crystal, symmetry, system, theory, result
defect chalcopyrite CdGa2Se4, I-4, -, "AMSET without the carriers' screening of phonons (r2SCAN's bands fitted to HSE06's, with spin-orbit coupling)", μp at 600 K from AMSET 10 cm²/(V s); AMSET power factor S²σ at optimal hole doping at 600 K 9.5 μW/(cm K²); AMSET-predicted Seebeck coefficient α at nh = 10¹⁹ cm⁻³ and T = 600 K 429 μV/K; p-type zT_max at 600 K for an assumed κ_lat 0.41; hole drift mobility along the second-best axis at T = 600 K from AMSET 10 cm²/(V s); hole POP scattering rate at 600 K (undoped crystal) 162.4 per ps
(101) BaAl2Si2 surface, #139, terminated by Si over Al, r2SCAN meta-GGA, E_surf 0.80 J m⁻²
ordered Hg0.5Zn0.5Te, #122, at 300 K, r2SCAN+rVV10, lattice thermal conductivity κL in the a direction 1.0 W/m-K; LTC along the b-axis 1.0 W/m-K; lattice thermal conductivity along the c axis 1.1 W/m-K
NiCu5Au6, #71, -, r2SCAN meta-GGA, CIELAB lightness L* 84; a* value 1; yellowness (b*) 9; chroma C* 9
Ba2AcAg5Se6, C2/m, -, r2SCAN+rVV10, mean Ag Bader volume 21.0 Å³; mean Ba Bader volume 27.4 Å³; mean Ac Bader volume 24.8 Å³; mean Se Bader volume 31.0 Å³
TiCuAu, #107, -, MACE-MPA-0 (machine-learned potential), lowest optical-branch frequency at the BZ center (negative for an imaginary mode) 151.8 1/cm
MgZrNiPt, #216, -, r2SCAN meta-GGA, formation energy -0.69 eV atom⁻¹
Li2CdGeO4, Pmn21, at 600 K, r2SCAN meta-GGA, median vg of heat-carrying phonons along the κ_max direction 2.2 km/s; median lifetime of heat-carrying phonons along the direction of highest thermal conductivity 5.8 ps